compound; symmetry; functional; result
cubic perovskite CsCaCl3; Pm-3m; AM05; volume per atom 31.8 Å³/atom
triclinic MgGe2O5; P-1; r2SCAN meta-GGA; gravimetric heat capacity (T = 300 K) 0.570 kJ/(kg K)